Computed values

With r²SCAN, we obtain for Ba2RhPd3Sb4 (P-4m2, No. 115) an interband ε2 (0.5 eV) of 40, an interband ε2 (0.75 eV) of 36, an interband ε2 (1 eV) of 31, an interband ε2 (1.25 eV) of 21, an interband ε2 (1.5 eV) of 12 and an interband ε2 (2 eV) of 8.8.
Calculations on BeGaAlTe4 (I-4, No. 82) (under biaxial strain of +0.8% in the (001) plane) with HSE06 yield a lowest optical phonon at the zone centre (negative if imaginary) of 72.87 cm⁻¹.
With r²SCAN, we obtain for ordered Mg0.5Hg0.5S (Pna2_1, No. 33) a bulk modulus of 59 GPa.
Calculations on InAl2P2Sb (Imm2, No. 44) with PET-OMat-S+D3(BJ) (machine-learned potential) yield a formation energy of -0.3 eV/atom.
Calculations on Zr3MnIr2 (Cmmm) with r²SCAN yield a volume of 18 Å³/atom.
Calculations on Li3VO4 (C2/m, No. 12) with WC yield a formation energy of -2.4 eV/atom.
Calculations on the point defect Ag_Ga in Ag2GaBO4 (I-4, No. 82) with r2SCAN with HSE06 band edges yield a unpaired electrons (charge 0) of 2 and a unpaired electrons (charge -1) of 1.
With r2SCAN+rVV10, we obtain for HgZrI4 (C2/c, No. 15) an energy above hull of 84 meV/atom, a cohesive energy of 2.89 eV/atom, a density of 5.15 g/cm³ and a formation energy with spin-orbit coupling of -0.772 eV/atom.